CaIr(BO3)2 (R-3) by r2SCAN → mean Ir spin moment together with the spin it induces in its surroundings 1 Bohr magnetons
HfTi2AgN (P4/mmm) by r2SCAN → mean Ti spin moment together with the spin it induces in its surroundings 0.53 Bohr magnetons
Ti4NbFe (C2/m) by r2SCAN → mean Fe spin moment together with the spin it induces in its surroundings 0.71 Bohr magnetons
CuSn(SO4)2 (P-1) by r2SCAN+U → mean Cu spin moment together with the spin it induces in its surroundings 1 Bohr magnetons
CsZnCrCl6 (P312) by r2SCAN+U+rVV10 → mean Cr spin moment together with the spin it induces in its surroundings 3 Bohr magnetons
Sc4Rh (I4/m) by r2SCAN (remark: The state that began with all its spins parallel has lost its moments, and lies 15 meV per spin above this order in r2SCAN, which is far more than parallel spins do in the model. So its spins don't follow the model, and none of these values can be relied on) → mean Sc spin moment together with the spin it induces in its surroundings 0.28 Bohr magnetons
Na4CuO3 (Cc) by r2SCAN+U → mean Cu spin moment together with the spin it induces in its surroundings 1 Bohr magnetons
LaMn2GeN (Cmcm) by r2SCAN → mean Mn spin moment together with the spin it induces in its surroundings 3.84 Bohr magnetons